First-principles data

1. MgYScPt2 (F222, No. 22): PBEsol unit cell volume (Z = 4) 405.6 Å³